crystal  case  theory  result
tetragonal Ti4O5(101)/cubic CaF2(111) interface  -  r2SCAN+rVV10  minimum interfacial distance 2.05 Å; interface dipole Δ 1.59 eV
orthorhombic MnAl6  substitutional palladium impurity at the manganese site (Pd(Mn)), 1 in every 6 substituted  GGA-PBEsol  substitutional energy -0.47 eV